Computed values

crystal	symmetry	method	result
AgCrSnSe2S2	Imm2	DFT-r2SCAN	average vibrational frequency of the silver atoms 84 cm-1; average vibrational frequency of the chromium atoms 219 cm-1; average vibrational frequency of the tin atoms 130 cm-1; average vibrational frequency of the selenium atoms 159 cm-1; average vibrational frequency of the sulfur atoms 246 cm-1
CdZnSeS	R3m	DFT-r2SCAN	average vibrational frequency of the cadmium atoms 107 cm-1; average vibrational frequency of the zinc atoms 129 cm-1; average vibrational frequency of the selenium atoms 161 cm-1; average vibrational frequency of the sulfur atoms 238 cm-1
PtF4 (platinum tetrafluoride)	Fdd2	DFT-r2SCAN	average vibrational frequency of the platinum atoms 189 cm-1; average vibrational frequency of the fluorine atoms 350 cm-1
SrMgSe2	R-3m	r2SCAN+rVV10	average vibrational frequency of the strontium atoms 124 cm-1; average vibrational frequency of the magnesium atoms 181 cm-1; average vibrational frequency of the selenium atoms 130 cm-1